r2SCAN predicts that orthorhombic Hf2GaGe3 (No. 38) (remark: metallic, and in good metals electrons carry most of the heat) has a bulk over shear modulus of 1.48, a longitudinal sound speed of 4.79 km/s, a transverse sound speed of 2.86 km/s, a mean sound speed of 3.16 km/s, a Debye temperature of 362 K and a minimum lattice thermal conductivity of 0.86 W/(m K).
HSE06 with spin-orbit coupling, on the junction's k-mesh predicts that Sr2Sn (Pnma) has a theoretical band gap of the junction's crystal, with spin-orbit coupling of 0.57 eV.
r2SCAN with HSE06 band edges gives Tb substituting for Ca in β-calcium nitride (in the growth that favours it most) (remark: further charges may be stable) a formation energy with Fermi level at valence band top (charge +1) of -0.93 eV and a formation energy with Fermi level at valence band top (charge 0) of 0.76 eV.
r2SCAN predicts that tetragonal PdPtSe2 (No. 115) has a states at Fermi level with spin-orbit coupling of 0.15 per eV per atom.
r2SCAN+U predicts that high-pressure delta-vanadium pentoxide has a shear modulus of 65 GPa and a Young's modulus of 169 GPa.
r2SCAN+U predicts that tetragonal Cr2TiO4 (No. 141) has a mean phonon frequency (Cr) of 229 cm-1, a mean phonon frequency (Ti) of 361 cm-1 and a mean phonon frequency (O) of 424 cm-1.
r2SCAN gives monoclinic AlInTa2O8 (No. 8) a hole mass (harmonic mean over directions) of 2.856 m_e.
optB88-vdW predicts that rhombohedral manganese metasilicate (MnSiO3) (No. 148) (on the lattice of MnGeO3) has a theoretical band gap of 2.38 eV.